compound; space group; method; bulk modulus K [GPa]; experiment
NiFeTeO6; P42nm; r²SCAN+U; 184; -
SrCuGe3; I4mm; r2SCAN meta-GGA; 72; -
Lu3MgCu4Sn4; P-43m; r2SCAN meta-GGA; 84; -
tetragonal Fe2Cu2Sr3O5Se2; I4/mmm; r2SCAN meta-GGA; 99; -
orthorhombic CdPb3Te4; Cmmm; PET-OMAD-S (machine-learned potential); 44; -
orthorhombic Ir3La2Ge5; Ibam; r2SCAN meta-GGA; 141; -
orthorhombic W3VB4; Pmm2; r2SCAN meta-GGA; 343; -
tetragonal ErW(CN)8·4H2O; P4/nmm; r²SCAN+rVV10; 38; -
tetragonal TiYGe; P4/nmm; r2SCAN meta-GGA; 92; -
orthorhombic Al4NiTm; Cmcm; r2SCAN meta-GGA; 104; -
Ba4Nb2TeO12; R3m; r2SCAN meta-GGA; 109; -
rock salt KCl; Fm-3m; DFT (PBEsol); 18; bulk modulus 17.4 GPa (ultrasonic)
monoclinic AgCdPt3; P2/m; r2SCAN meta-GGA; 191; -
Mg2CdO3; Immm; r²SCAN+rVV10; 160; -
orthorhombic Mn3Co2O8; Pmn2_1; r²SCAN+U; 165; -
CoTi2O5; Cmcm; r²SCAN+U; 188; -
monoclinic Fe2Ba2LiN3; C2/c; r2SCAN meta-GGA; 69; -
monoclinic NiCaH3BP2O10; C2/c; r²SCAN+U; 81; -
C7H9LiO9S; P-1; r²SCAN+rVV10; 23; -
trigonal Ca3Ba6SiSb2N2; P-3m1; r²SCAN+rVV10; 35; -
ScPtZn4; P6/mmm; r2SCAN meta-GGA; 119; -
monoclinic Cr2InF6; C2; r²SCAN+U; 33; -
SmNiSi2; Cmcm; r2SCAN meta-GGA; 127; -
tetragonal GdNaO2; I4_1/amd; r2SCAN meta-GGA; 100; -